First-principles data

1. orthorhombic LuAu2ScS4 (No. 26): r²SCANh total magnetic moment per formula unit 0.00 μB
2. tetragonal CuBe2GaTe4 (No. 121): r²SCAN+rVV10 total spin moment per formula unit 0.00 μB
3. Sr2Ca2NiFeMo2O12 (P21/c): DFT (r2SCAN) total magnetic moment per formula unit 2.0 μB
4. CaNiSi5 (P4mm): DFT (r2SCAN) total magnetic moment 0.00 μB per formula unit
5. NaCl-type SnS: rev-vdW-DF2 M_tot 0.00 μB per formula unit
6. tetragonal FeGa2Te4 (No. 111): DFT (LDA) (remark: not the ground state) M_tot 3.90 μB per formula unit
7. tetragonal LiN2 (No. 139): DFT-PBE total spin moment per formula unit 0.00 μB
8. AgPtAsS2 (Cmc21): DFT (r2SCAN) magnetic moment 0.00 μB per formula unit
9. BiSb3Se6 (R3m): HSE06+D3 total spin moment per formula unit 0.00 μB
10. orthorhombic MgZnPtO4 (No. 74): DFT (r2SCAN) magnetic moment 0.00 μB per formula unit
11. tetragonal Pt4NiHg (No. 123): DFT-PBEsol (remark: another spin order may be lower) magnetic moment 1.46 μB per formula unit
12. orthoferrite SmFeO3 (Pnma): DFT (r2SCAN) (remark: 4f moments left out) net moment per formula unit 0.00 μB
13. tetragonal FePd6Ag (No. 123): DFT (r2SCAN) M_tot 5.23 μB per formula unit
14. cubic BaSrFe2O6 (No. 225): SCAN+rVV10 (remark: another spin order may be lower) total spin moment 7.95 μB/formula unit
15. Mn3Ga (Pm-3m): DFT (r2SCAN) (remark: the magnetic order is undecided) total magnetic moment 0.00 μB per formula unit
16. trigonal CoSnN2 (No. 156): DFT-PBE (remark: another spin order may be lower) net magnetic moment 1.82 μB/formula unit